First-principles data

r2SCAN meta-GGA predicts that AsFMnSr (space group No. 129) has a gain of the lowest order found, collinear or not, over the try's own of 0.0 meV per magnetic atom, a gain of a non-collinear order with the crystal held of 0.0 meV per magnetic atom, a gain of a non-collinear order over the lowest collinear one of 0.0 meV per magnetic atom, a gain of a non-coplanar order over the lowest flat or collinear one of 0.0 meV per magnetic atom, a lead of the lowest order, collinear or not, over parallel spins of 479 meV per magnetic atom and a magnetisation with spins free to turn of 0.00 T.